We ran r2SCAN+rVV10 shifted to the HSE06 gap on monoclinic MgPuCl6 in C2/m and found that its computed optical absorption onset relative to E_g is 0.12 eV, its photon energy hν at the 10 per micron onset of direct absorption is 3.42 eV, its α at 589 nm (direct transitions only) is 0.00 per μm and its ideal PCE at 0.5 μm absorber thickness (direct transitions only) is 7.5 %.

When monoclinic Pb3Sn2CdTe6 in C2/m is calculated with r2SCAN, the heat of formation is -0.40 eV/atom.

We ran r2SCAN on oldhamite (CaS) and found that its highest polar LO phonon frequency is 350 cm⁻¹. Measurements on it find a zone-centre LO phonon of 342 cm⁻¹.

When hexagonal BaAuSn in P-6m2 is calculated with SevenNet-0 (machine-learned potential), the K_0 is 42 GPa.

We ran r2SCAN on orthorhombic Ca2RhCu2 in Immm and found that its mean net atomic charge of Ca from Bader analysis is 1.32 e, its mean net atomic charge of Rh from Bader analysis is -1.39 e and its mean net atomic charge of Cu from Bader analysis is -0.62 e.

We ran r2SCAN on monoclinic CaAg2CuF6 in P21/c and found that its saturation magnetic polarisation J_s is 0.084 T.

We ran r2SCAN on the (11-20) surface of Ru3RhCo3 in R3m (3.9 Å film) and found that its net magnetic moment μ is 1.18 μ_B/atom.

We ran r2SCAN+U on triclinic V25O32 in P1 and found that its computed bandgap is 0.25 eV.

When tetragonal LiCu2BiS4 in I-42m (-0.75% biaxial strain in the (001) plane) is calculated with MS1, the computed bandgap is 0.00 eV.

We ran r2SCAN on C49 HfSi2 in Cmcm and found that its product of resistivity and electron mean free path along the least favourable axis is 40.2 ×10⁻¹⁶ Ω m².

We ran LDA on cubic Pd2NiSn in Fm-3m and found that its DOS within ~0.2 eV of E_F is 0.583 states/eV per atom and its Fermi-surface average of v_F is 5.923 10⁵ m/s.

When BaPtBiAs in Cmcm is calculated with r2SCAN+rVV10, the imaginary part of the interband dielectric function at 0.5 eV is 67, the imaginary part of the interband dielectric function at 0.75 eV is 40, the imaginary part of the interband dielectric function at 1 eV is 20, the imaginary part of the interband dielectric function at 1.25 eV is 15, the imaginary part of the interband dielectric function at 1.5 eV is 11 and the imaginary part of the interband dielectric function at 2 eV is 10.

We ran r2SCAN+rVV10 with HSE06 band edges on an Al atom occupying a Sn lattice site in stannite-type Cu2CdSnTe4 (in the growth that favours it most) and found that its formation energy at the VBM for charge state 0 is 0.39 eV and its formation energy at the VBM for charge state -1 is 0.43 eV.

We ran r2SCAN+U on cubic Tl4MnPu3O12 in Im-3m and found that its ΔE_hull is 225 meV/atom and its theoretical density is 9.70 g/cm^3.

When orthorhombic Y4Ni3Ge8 in Pmm2 is calculated with r2SCAN, the yttrium 4d density of states at the Fermi energy per eV per yttrium atom is 0.46, the nickel 3d density of states at the Fermi energy per eV per nickel atom is 0.44, the germanium 4s density of states at the Fermi energy per eV per germanium atom is 0.039 and the germanium 4p density of states at the Fermi energy per eV per germanium atom is 0.22.

When a (11-20) slab of natrotantite (Na2Ta4O11) (top layer 2 O (out of TaO2), then half a plane of O, 2 Ta, 2 O, Ta (out of TaO2) and 2 O, from the bulk band edges) is calculated with HSE06, the surface electron affinity is 3.40 eV.

When triclinic C30H32N2O8 in P-1 is calculated with r2SCAN+rVV10, the m*_h,∥c is 2.9 m_0.

We ran r2SCAN with HSE06 band edges on H at an interstitial site in monoclinic Bi6HfO8(PO4)2 in C2 (in the growth that favours it most) and found that its formation energy for E_F in the middle of the band gap is 0.42 eV.

When trigonal Ba3OSe2 in P-3m1 is calculated with MACE-MPA-0 (machine-learned potential), the heat of formation is -2.13 eV/atom.

We ran PBEsol on tetragonal SrCa2Ag in P4mm and found that its lowest optical phonon frequency at Γ (imaginary shown as negative) is 71.73 cm⁻¹, its phonon-induced electrical resistivity parallel to the basal plane at room temperature is 19.09 μΩ-cm, its ρ_c (phonon-limited, 300 K) is 17.80 μΩ-cm, its EPC constant λ is 0.195 and its mean free path of electrons at room temperature is 12.55 nm.

We ran r2SCAN with HSE06 band edges on Fe at an interstitial site in 4H-SiC (in the growth that favours it most) and found that its formation energy at the VBM for charge state +2 is 2.66 eV, its formation energy at the VBM for charge state +1 is 3.98 eV, its formation energy at the VBM for charge state 0 is 5.68 eV, its formation energy at the VBM for charge state -1 is 8.13 eV and its formation energy at the VBM for charge state -2 is 10.88 eV.

We ran r2SCAN on orthorhombic Mg2NiRuSb2 in Ibam (remark: metallic, and in good metals electrons carry most of the heat) and found that its K/G is 2.18, its longitudinal elastic wave velocity (v_l) is 4.67 km/s, its transverse sound velocity is 2.49 km/s, its mean sound speed is 2.78 km/s, its Debye temperature (Θ_D) is 311 K and its κ_min is 0.76 W m⁻¹ K⁻¹.

When triclinic Ta3V(PO4)6 in P1 is calculated with r2SCAN+U, the average Bader volume of Ta is 8.9 Å^3, the average Bader volume of V is 7.8 Å^3, the average Bader volume of P is 2.8 Å^3 and the average Bader volume of O is 16.3 Å^3.

When monoclinic Ag3Bi2GeTe6 in C2/m is calculated with r2SCAN+rVV10, the tellurium 5p density of states at the Fermi energy per eV per tellurium atom is 0.38.

When tetragonal Al2SiO in I-42d is calculated with HSE06 (remark: doubtful: it includes the strain energy of another functional's geometry), the heat of formation is -0.92 eV/atom.

We ran HSE06 on orthorhombic Sc4NCl6 in Pbam and found that its computed bandgap is 0.00 eV.

We ran r2SCAN+rVV10 on hexagonal WSe2(0001) covered by triclinic Ca2V2O7(001) and found that its work of separation (WoS) is 0.350 J/m2, its closest atomic contact across the interface is 2.90 Å and its interfacial dipole energy is -0.0162 eV.

We ran r2SCAN+rVV10 on monoclinic Li3Nd2SmTe6 in C2/m and found that its hole effective mass perpendicular to the ab plane is 0.23 m_0, its b-axis hole effective mass is 1.3 m_0 and its hole effective mass along a is 1.4 m_0.

When tetragonal Ti5ZnIn2 in I4/mmm is calculated with r2SCAN (remark: metallic, and in good metals electrons carry most of the heat), the K/G is 1.84, the longitudinal elastic wave velocity (v_l) is 5.28 km/s, the transverse sound velocity is 2.97 km/s, the mean sound speed is 3.30 km/s, the Debye temperature (Θ_D) is 376 K and the κ_min is 0.91 W m⁻¹ K⁻¹.

We ran r2SCAN+rVV10 on rhombohedral BaTiO3(11-20) covered by tetragonal Ba2Nb5O9(001) (remark: this method failed a lab check: work of separation) and found that its work of separation (WoS) is 1.25 J/m2.

We ran r2SCAN on orthorhombic Ca2AuGa in Amm2 and found that its perceptual lightness L* is 81, its a* is -2, its CIELAB b* (+ yellow, − blue) is 14 and its CIELAB chroma C* is 14.

We ran r2SCAN on GeV4Se8 in Imm2 and found that its germanium 4s density of states at the Fermi energy per eV per germanium atom is 0.10, its germanium 4p density of states at the Fermi energy per eV per germanium atom is 0.084, its vanadium 3d density of states at the Fermi energy per eV per vanadium atom is 1.00 and its selenium 4p density of states at the Fermi energy per eV per selenium atom is 0.098.